Q: What does r²SCAN+rVV10 and r²SCAN give for triclinic GaS₂ (space group P1̄)?
A: The conduction-band Fröhlich electron–phonon coupling constant is 1.00, the polaron binding energy for electrons is 28 meV, the electron polaron mass is 0.52 m_0, the Fröhlich electron-phonon coupling parameter for holes is 2.20, the h⁺ polaron binding energy is 63 meV and the hole effective mass including the polaron correction is 3.5 m_0.

Task: estimate the r²SCAN+rVV10 and r²SCAN result for orthorhombic Rb₂S₂ (space group Immm).
Answer: conduction-band Fröhlich electron–phonon coupling constant 3.02, polaron binding energy for electrons 69 meV, electron polaron mass 1.3 m_0, Fröhlich electron-phonon coupling parameter for holes 5.23, h⁺ polaron binding energy 124 meV and hole effective mass including the polaron correction 10 m_0

Task: estimate the r²SCAN+rVV10 and r²SCAN result for triclinic C₁₆H₁₂Ag₂N₈ (space group P1̄).
Answer: conduction-band Fröhlich electron–phonon coupling constant 4.70, polaron binding energy for electrons 93 meV, electron polaron mass 14 m_0, Fröhlich electron-phonon coupling parameter for holes 3.27, h⁺ polaron binding energy 64 meV and hole effective mass including the polaron correction 4.2 m_0

Q: What does r²SCAN+rVV10 and r²SCAN give for α-UO₄H₂?
A: The conduction-band Fröhlich electron–phonon coupling constant is 5.17, the polaron binding energy for electrons is 344 meV, the Fröhlich electron-phonon coupling parameter for holes is 3.43, the h⁺ polaron binding energy is 214 meV, the hole effective mass including the polaron correction is 5.4 m_0 and the mean longitudinal optical phonon energy is 58 meV.

Q: What does r2SCAN give for orthorhombic SnZrO₄ (space group Cmmm)?
A: The conduction-band Fröhlich electron–phonon coupling constant is 1.51, the polaron binding energy for electrons is 121 meV, the electron polaron mass is 0.54 m_0, the Fröhlich electron-phonon coupling parameter for holes is 3.16, the h⁺ polaron binding energy is 258 meV and the hole effective mass including the polaron correction is 3.5 m_0.

Q: What does r2SCAN give for Ca2MgN2 (space group P21/c)?
A: The conduction-band Fröhlich electron–phonon coupling constant is 0.861, the polaron binding energy for electrons is 57 meV, the electron polaron mass is 0.35 m_0, the Fröhlich electron-phonon coupling parameter for holes is 2.04 and the h⁺ polaron binding energy is 136 meV.

Q: What does r2SCAN give for monoclinic Tb₄N₂Se₃ (space group C2/m)?
A: The conduction-band Fröhlich electron–phonon coupling constant is 1.66, the polaron binding energy for electrons is 62 meV, the electron polaron mass is 1.0 m_0, the Fröhlich electron-phonon coupling parameter for holes is 1.65, the h⁺ polaron binding energy is 62 meV and the hole effective mass including the polaron correction is 1.1 m_0.

Task: estimate the r²SCAN+rVV10 and r²SCAN result for monoclinic LaKSiSe₄ (space group P2₁).
Answer: conduction-band Fröhlich electron–phonon coupling constant 3.04, polaron binding energy for electrons 64 meV, electron polaron mass 2.5 m_0, Fröhlich electron-phonon coupling parameter for holes 2.66, h⁺ polaron binding energy 58 meV and mean longitudinal optical phonon energy 20 meV

Task: estimate the r2SCAN result for chalcopyrite InGaP2 (space group I-42d).
Answer: conduction-band Fröhlich electron–phonon coupling constant 0.127, polaron binding energy for electrons 5.6 meV, electron polaron mass 0.11 m_0, Fröhlich electron-phonon coupling parameter for holes 0.278, h⁺ polaron binding energy 12 meV and hole effective mass including the polaron correction 0.46 m_0

Task: estimate the r2SCAN result for B6O (space group R-3m).
Answer: conduction-band Fröhlich electron–phonon coupling constant 0.119, polaron binding energy for electrons 15 meV, electron polaron mass 0.34 m_0 and mean longitudinal optical phonon energy 124 meV

Task: estimate the r2SCAN result for LiBeP (space group P4/nmm).
Answer: conduction-band Fröhlich electron–phonon coupling constant 0.638, polaron binding energy for electrons 34 meV, electron polaron mass 0.38 m_0, Fröhlich electron-phonon coupling parameter for holes 0.791, h⁺ polaron binding energy 43 meV and hole effective mass including the polaron correction 0.48 m_0

Q: What does r2SCAN give for triclinic CaGe₂O₅?
A: The conduction-band Fröhlich electron–phonon coupling constant is 1.64, the polaron binding energy for electrons is 119 meV, the electron polaron mass is 0.49 m_0, the Fröhlich electron-phonon coupling parameter for holes is 5.06, the h⁺ polaron binding energy is 390 meV and the mean longitudinal optical phonon energy is 71 meV.

Q: What does r2SCAN give for triclinic TaZnO₃F (space group P1̄)?
A: The conduction-band Fröhlich electron–phonon coupling constant is 4.60, the polaron binding energy for electrons is 310 meV and the mean longitudinal optical phonon energy is 64 meV.

Q: What does r2SCAN give for orthorhombic LaC₆N₉ (space group Cmcm)?
A: The conduction-band Fröhlich electron–phonon coupling constant is 3.69, the polaron binding energy for electrons is 143 meV, the electron polaron mass is 2.7 m_0, the Fröhlich electron-phonon coupling parameter for holes is 10.7 and the mean longitudinal optical phonon energy is 37 meV.